L21 AlCo2Nb, strained +1.5% in shear between [001] and [110]
functional: PBEsol+DMFT
electronic specific heat coefficient: 27.304 mJ/(mol K²)

SnCa2Ge2 (P4/mbm)
functional: r2SCAN
E_hull: 19 meV atom⁻¹
E_coh per atom: 3.65 eV per atom
DOS at the Fermi level: 0.39 per eV per atom
γ_band: 4.55 mJ/(mol K²)
density ρ: 4.66 g/cm3
DFT+SOC formation energy: -0.617 eV per atom